First-principles data

Ta3IrGe2C [Fd-3m, cubic] | GGA-PBEsol | conventional cell volume (112 atoms): 1585 Å³
Be8Si8Sb15As [C2] | HSEsol | conventional cell volume: 1503 Å³ | number of formula units Z: 2
MoAl5 [Amm2, orthorhombic] | GGA-PBEsol | conventional cell volume (Z = 2): 185.3 Å³ | volume per atom: 15.44 Å³
HgCu4 [I4/m, tetragonal] | r²SCAN | conventional cell volume (10 atoms): 133.1 Å³
BeCdSi2P4 [I-4] | r²SCAN+rVV10 | conventional cell volume (16 atoms): 300.2 Å³ | volume per atom: 18.76 Å³
Mn4BeAlB4 [Pmmm, orthorhombic] | r²SCAN | conventional cell volume: 90.10 Å³ | number of formula units Z: 1 | volume per atom: 9.010 Å³
NiAs-type chromium arsenide | MACE-MPA-0 (machine-learned potential) | conventional cell volume (4 atoms): 65.97 Å³ | volume per atom: 16.49 Å³
rock-salt NaBr [Fm-3m] | r²SCAN | conventional cell volume (Z = 4): 209.5 Å³
Pb4SeS3 [R-3m, rhombohedral] | r²SCAN | conventional cell volume (hexagonal axes): 656.4 Å³ | number of formula units Z: 3
NbRuRhAl [I-4m2] | GGA-PBEsol | conventional cell volume (Z = 2): 116.2 Å³
Ba2CoNi3P8 [P-4m2, tetragonal] | r²SCAN | conventional cell volume: 243.5 Å³ | number of atoms in the cell: 14
Ir2Rh3Pt2 [C2/m, monoclinic] | GGA-PBEsol | conventional cell volume (Z = 2): 197.0 Å³
Nb4Ir3Pt [P2/m] | SG4 | conventional cell volume (8 atoms): 124.7 Å³ | volume per atom: 15.59 Å³
Ti6Nb2Pd3Pt [I4mm] | GAM | conventional cell volume (24 atoms): 397.9 Å³
Au3In2Sn [C2/m, monoclinic] | GGA-PBEsol | conventional cell volume: 249.8 Å³ | number of atoms in the cell: 12
Li2SrTiO4 [P3121, trigonal] | HSE | conventional cell volume: 295.4 Å³ | number of formula units Z: 3